crystal & space group & functional & result \\
\hline
orthorhombic CoMgGe & Pnma & r2SCAN & shortest Co–Ge bond length 2.35 Å; shortest Mg–Co bond length 2.69 Å \\
hexagonal GaPdMg & P$\bar{6}$m2 & r2SCAN & shortest Pd–Ga bond length 2.52 Å; shortest Mg–Pd bond length 2.93 Å \\
tetragonal Pd$_{9}$V$_{2}$Hf & P4/mmm & r2SCAN & shortest V–Pd bond length 2.72 Å; NN Pd–Pd separation 2.75 Å; shortest Hf–Pd bond length 2.77 Å \\
hexagonal BiY$_{4}$As$_{3}$ & P6$_{3}$/mmc & r2SCAN+rVV10 & shortest Y–As bond length 2.88 Å; shortest Y–Bi bond length 3.15 Å \\
Sc3Pd2Ag3 & P-62m & r2SCAN & shortest Sc–Pd bond length 2.74 Å; NN Ag–Ag separation 2.86 Å \\
tetragonal RuVNbTa & P4mm & r2SCAN & shortest Nb–V bond length 2.71 Å; shortest Ta–V bond length 2.72 Å; shortest Ta–Ru bond length 2.73 Å \\
triclinic C$_{17}$H$_{10}$F$_{6}$N$_{2}$NiOS$_{2}$ & P$\bar{1}$ & r2SCAN+rVV10 & shortest N–H bond length 1.02 Å; shortest H–C bond length 1.08 Å; shortest C–O bond length 1.23 Å; shortest N–C bond length 1.32 Å; shortest C–F bond length 1.34 Å; NN C–C separation 1.37 Å \\
orthorhombic Bi$_{2}$Ti & Fddd & r2SCAN & NN Ti–Ti separation 2.94 Å; shortest Ti–Bi bond length 2.95 Å \\
tetragonal Cr$_{5}$MoSi$_{2}$ & P$\bar{4}$m2 & r2SCAN & NN Cr–Cr separation 2.26 Å; shortest Mo–Cr bond length 2.32 Å; shortest Cr–Si bond length 2.55 Å \\
triclinic C$_{16}$H$_{13}$Cl$_{2}$FN$_{2}$OS & P$\bar{1}$ & r2SCAN+rVV10 & shortest C–H bond length 1.08 Å; shortest C–O bond length 1.23 Å; shortest C–N bond length 1.30 Å; shortest C–F bond length 1.34 Å; NN N–N separation 1.36 Å; NN C–C separation 1.37 Å \\
triclinic Ni$_{2}$CoMn$_{3}$P$_{6}$O$_{24}$ & P1 & r2SCAN+U & shortest P–O bond length 1.49 Å; shortest Mn–O bond length 1.83 Å; shortest Co–O bond length 1.88 Å; shortest Ni–O bond length 2.04 Å \\
tetragonal EuCm(PO$_{4}$)$_{2}$ & I$\bar{4}$m2 & r2SCAN & shortest P–O bond length 1.54 Å; Cm–O nearest-neighbor distance 2.39 Å; shortest Eu–O bond length 2.39 Å \\
orthorhombic SnPtS & Pca2$_{1}$ & r2SCAN & shortest Pt–S bond length 2.49 Å; shortest Sn–S bond length 2.52 Å \\
monoclinic SnBiCsTe$_{3}$ & P2$_{1}$/m & r2SCAN+rVV10 & shortest Sn–Te bond length 2.85 Å; shortest Bi–Te bond length 3.04 Å; shortest Cs–Te bond length 3.82 Å \\
monoclinic La$_{6}$AsP$_{3}$Se$_{2}$ & C2/m & r2SCAN+rVV10 & shortest La–P bond length 2.96 Å; shortest La–As bond length 3.06 Å; shortest La–Se bond length 3.09 Å \\
hexagonal InSc$_{2}$ & P$\bar{6}$2m & r2SCAN & shortest Sc–In bond length 2.96 Å \\
rhombohedral TcNaF$_{6}$ & R$\bar{3}$ & r2SCAN & shortest Tc–F bond length 1.88 Å; shortest Na–F bond length 2.28 Å \\
monoclinic C$_{13}$H$_{15}$N$_{3}$O$_{2}$ & P2$_{1}$/m & r2SCAN+rVV10 & shortest C–H bond length 1.08 Å; shortest C–O bond length 1.21 Å; NN C–C separation 1.38 Å; NN N–N separation 1.39 Å; shortest C–N bond length 1.41 Å \\
hexagonal SnCuCa & P$\bar{6}$m2 & r2SCAN & shortest Cu–Sn bond length 2.64 Å; shortest Ca–Cu bond length 3.24 Å \\
Ca3BCNCl2 & Pnma & r2SCAN & shortest B–N bond length 1.35 Å; shortest B–C bond length 1.44 Å; shortest Ca–N bond length 2.37 Å; shortest Ca–C bond length 2.54 Å; shortest Ca–Cl bond length 2.80 Å \\
hexagonal GaMoTiC & P6$_{3}$mc & r2SCAN & shortest Ti–C bond length 2.09 Å; shortest Mo–C bond length 2.12 Å; shortest Mo–Ga bond length 2.76 Å \\
orthorhombic Pd$_{2}$Ca$_{3}$As$_{3}$ & Cmcm & r2SCAN & NN As–As separation 2.46 Å; shortest Pd–As bond length 2.48 Å; shortest Ca–Pd bond length 3.02 Å; shortest Ca–As bond length 3.03 Å \\
orthorhombic Mn$_{5}$MoTa$_{6}$ & Cmmm & r2SCAN & shortest Ta–Mn bond length 2.62 Å; shortest Ta–Mo bond length 2.68 Å \\
rhombohedral Tl$_{2}$KAsI$_{6}$ & R3 & r2SCAN+rVV10 & shortest As–I bond length 2.86 Å; shortest K–I bond length 3.34 Å; shortest Tl–I bond length 3.47 Å \\